{"compound": "BaO10", "space_group": "P4/mmm", "method": "r²SCAN+D3(BJ)", "unit-cell volume (Z = 1) [Å³]": 188.9}
{"compound": "BeMg3P2N6", "space_group": "P1", "method": "PBEsol", "unit-cell volume [Å³]": 120.5, "number of atoms in the cell": 12, "volume per atom [Å³]": 10.04}
{"compound": "CdTeSe", "space_group": "P213", "method": "r²SCAN+rVV10", "unit-cell volume [Å³]": 330.0, "number of atoms in the cell": 12}
{"compound": "GaCu2BSe4", "space_group": "I-4", "method": "PET-MAD-S 1.6+D3(BJ) (machine-learned potential)", "unit-cell volume [Å³]": 303.8, "number of formula units Z": 2}
{"compound": "Zn2TeS", "space_group": "P-4m2", "method": "revPBE+D3(BJ)", "unit-cell volume [Å³]": 92.43, "number of atoms in the cell": 4}
{"compound": "MgZr2In", "space_group": "P4/mmm", "method": "PBEsol", "unit-cell volume (4 atoms) [Å³]": 84.50}
{"compound": "ZnCa5O6", "space_group": "C2/m", "method": "r²SCAN", "unit-cell volume (24 atoms) [Å³]": 313.2}
{"compound": "KNa2MnCl6", "space_group": "P1", "method": "r²SCAN+U+rVV10", "unit-cell volume [Å³]": 253.8, "number of atoms in the cell": 10, "volume per atom [Å³]": 25.38}
{"compound": "Be6NiZn", "space_group": "R-3m", "method": "PBEsol", "unit-cell volume (hexagonal axes, 24 atoms) [Å³]": 210.8}
{"compound": "α-VIr", "space_group": "Cmmm", "method": "PBEsol", "unit-cell volume (8 atoms) [Å³]": 106.9, "volume per atom [Å³]": 13.37}
{"compound": "InNi2PdSb", "space_group": "P3m1", "method": "vdW-DF-cx", "unit-cell volume (5 atoms) [Å³]": 82.09}
{"compound": "KFrCl2", "space_group": "R-3m", "method": "r²SCAN+D3(BJ)", "unit-cell volume (hexagonal axes) [Å³]": 443.2, "number of atoms in the cell": 12}
{"compound": "LaSrBr5", "space_group": "P21/m", "method": "r²SCAN+rVV10", "unit-cell volume [Å³]": 473.3, "number of formula units Z": 2}
{"compound": "CuPb4O5", "space_group": "P422", "method": "r²SCAN", "unit-cell volume (Z = 2) [Å³]": 408.0}
{"compound": "Mg5Se2Te3", "space_group": "I-4m2", "method": "PBEsol", "unit-cell volume [Å³]": 606.3, "number of formula units Z": 2, "volume per atom [Å³]": 30.31}
{"compound": "SiP", "space_group": "P63mc", "method": "rev-vdW-DF2", "unit-cell volume [Å³]": 72.88, "number of atoms in the cell": 4}